Simulation summary

Formula; Space group; System; Functional; Result
Ca2Ni5C3; P4/mbm; -; DFT (r2SCAN); "calcium electric field gradient (Vzz) 1.39 ×10²¹ V/m²; Ca quadrupolar asymmetry parameter ηQ 0.54; magnitude of e²qQ/h at the Ca site 1.37 MHz; max. NQR freq. (Ca) 0.285 MHz"
Fe3Ni; Pm-3n; double counting: fixed, bands: pbesol, kelvin: 600; PBEsol+DMFT at 600 K with a fixed double counting; "relative DMFT spectral weight of the magnetic ions at the poorer gap edge (taken as 0 for no gap or a gap set by a wide band) 0.00 %; average long-lived magnetic moment of the Fe atoms from DMFT 1.97 μB"